Calculated properties

orthorhombic MoCoGe [Pnma]; r²SCAN; energy above the ground-state hull 50 meV atom⁻¹; cohesive energy (E_coh) 4.81 eV/atom; total DOS at the Fermi energy 0.47 per eV per atom; bare electronic specific heat coefficient γ 3.33 mJ/(mol K²); density 9.49 g/cm^3